Calculated properties

Q: What does r²SCAN, quasi-harmonic to first order, at constant pressure, with the electrons' part, if any give for Mg2VP3N8 (R3)?
A: The r2SCAN isobaric heat capacity at 300 K is 210 J/(mol K).

Q: What does DFT-r2SCAN give for lanthanum silver arsenide (LaAg2As2) (I4/mmm, No. 139)?
A: The energy above hull (E_hull) is 122 meV atom⁻¹, the cohesive energy is 3.73 eV atom⁻¹, the total density of states (TDOS) at EF is 0.43 per eV per atom, the γ_band is 5.05 mJ/(mol K²) and the density is 7.74 g/cc.

Q: What does DFT-r2SCAN give for ZrPtAl intermetallic (Pnma, No. 62)?
A: The energy above hull (E_hull) is 9 meV atom⁻¹, the cohesive energy is 6.12 eV atom⁻¹, the total density of states (TDOS) at EF is 0.50 per eV per atom, the γ_band is 3.54 mJ/(mol K²), the density is 9.78 g/cc and the formation enthalpy with spin-orbit coupling is -1.136 eV atom⁻¹.

Task: estimate the DFT-r2SCAN result for hafnium ruthenium phosphide (HfRuP) (P-62m, No. 189).
Answer: energy above hull (E_hull) 14 meV atom⁻¹, cohesive energy 6.49 eV atom⁻¹, total density of states (TDOS) at EF 0.70 per eV per atom, γ_band 4.95 mJ/(mol K²), density 11.55 g/cc and formation enthalpy with spin-orbit coupling -1.143 eV atom⁻¹

Task: estimate the DFT-r2SCAN result for barium niobium oxide (BaNb5O13) (Pbcm, No. 57).
Answer: energy above hull (E_hull) 2 meV atom⁻¹, cohesive energy 6.73 eV atom⁻¹, total density of states (TDOS) at EF 0.12 per eV per atom, γ_band 5.3 mJ/(mol K²) and density 5.23 g/cc

Task: estimate the PBEsol+DMFT result for Sr2OsRuFe2Si4 (C222, No. 21) (remark: not the ground state).
Answer: electronic specific heat coefficient 57.53 mJ/(mol K²)

Task: estimate the DFT-r2SCAN result for Y2ScZn2 intermetallic (Immm, No. 71).
Answer: energy above hull (E_hull) 77 meV atom⁻¹, cohesive energy 3.29 eV atom⁻¹, total density of states (TDOS) at EF 0.94 per eV per atom, γ_band 11.15 mJ/(mol K²) and density 4.86 g/cc

Q: What does r²SCAN+rVV10 give for Ge10As32S58 glass (remark: a learned potential made the glass)?
A: The vibrational entropy S_vib at 300 K is 3.99 k_B per atom and the zero-point vibrational energy is 38.6 meV atom⁻¹.

Task: estimate the PBEsol+DMFT result for the (010) face of CoCu3 intermetallic (C2/m, No. 12) (4.9 Å film).
Answer: electronic specific heat coefficient 81.68 mJ/(mol K²)

Task: estimate the DFT-r2SCAN result for Fe5Ni6Ir (Immm).
Answer: energy above hull (E_hull) 32 meV atom⁻¹, cohesive energy 4.97 eV atom⁻¹, total density of states (TDOS) at EF 0.59 per eV per atom, γ_band 16.7 mJ/(mol K²), density 9.94 g/cc and formation enthalpy with spin-orbit coupling -0.109 eV atom⁻¹

Q: What does DFT-r2SCAN give for barium rhodium oxide (BaRhO2) (Cmcm, No. 63)?
A: The energy above hull (E_hull) is 7 meV atom⁻¹, the cohesive energy is 5.18 eV atom⁻¹, the total density of states (TDOS) at EF is 0.22 per eV per atom, the γ_band is 2.08 mJ/(mol K²) and the density is 6.68 g/cc.

Task: estimate the DFT-r2SCAN result for CaRhPd2Ga4 intermetallic (R-3m, No. 166).
Answer: energy above hull (E_hull) 89 meV atom⁻¹, cohesive energy 4.02 eV atom⁻¹, total density of states (TDOS) at EF 0.44 per eV per atom, γ_band 8.32 mJ/(mol K²) and density 7.53 g/cc